Q: What does r2SCAN meta-GGA give for a (0001) slab of MgZn3 (R-3m, #166) (top layer 3 Zn, then Mg)?
A: The vacuum work function is 4.58 eV.

Q: What does r2SCAN+rVV10 give for CsLiTcBr6 (P312, #149)?
A: The dNN(Tc–Br) is 2.52 Å, the dNN(Li–Br) is 2.68 Å and the dNN(Cs–Br) is 3.56 Å.

Q: What does r2SCAN meta-GGA give for Sn-119 Mossbauer data on Ni2Sn3 (P6_3/mmc, #194)?
A: The average Mössbauer isomer shift (IS) referenced to CaSnO3 or SnO2 is 1.90 mm/s.

Q: What does PET-OMat-S (machine-learned potential) give for BaY3Pd (Pm-3m, #221)?
A: The lowest optical phonon frequency at Γ (imaginary shown as negative) is 36.11 cm^-1.

Task: estimate the r2SCAN meta-GGA result for NbRhIrZn (F-43m).
Answer: dip position in the reflection spectrum 520 nm and reflectance at the dip 45 %

Task: estimate the r2SCAN meta-GGA result for B3 magnesium oxide.
Answer: energy difference ΔE vs. the rock salt (B1) structure 150.8 meV/atom

Q: What does r2SCAN meta-GGA give for Sc5Sn3S (P6_3/mcm, #193)?
A: The bulk modulus K is 83 GPa.

Task: estimate the r2SCAN meta-GGA result for Sc2Ni4AlSi3 (P-4m2, #115).
Answer: width of the hyperbolic frequency range 0.00 eV and average interband dielectric loss factor ε″ over the 800–2500 nm band 29

Task: estimate the r2SCAN meta-GGA result for Sc4PdGa (Cm, #8).
Answer: heat of formation -0.53 eV per atom

Q: What does PET-MAD-S 1.6 (machine-learned potential) give for Cu2In4SbAsTe4 (C222, #21) (remark: without LO-TO splitting)?
A: The top zone-centre optical mode is 206 cm^-1.

Task: estimate the r2SCAN meta-GGA result for Pt2PdAl (Fmmm, #69).
Answer: V/N 14.7 Å³ per atom

Q: What does r2SCAN meta-GGA give for BaRhSn (P2_13, #198)?
A: The optical absorption per unit volume of a small spherical particle in water between 400 and 700 nm is 24 μm²/μm³ and the optical absorption per unit volume of a small spherical particle in water between 700 and 1350 nm is 6.1 μm²/μm³.